First-principles data

Within PBEsol+U, LaMg6In2 (space group P4/mmm) is found to have a unit cell volume (Z = 1) of 219.8 Å³ and a volume per atom of 24.42 Å³.

Within MACE-MPA-0 (machine-learned potential), Ca3Au2AgTl3 (space group P-62m) is found to have a unit cell volume of 229.2 Å³ and a number of formula units Z of 1.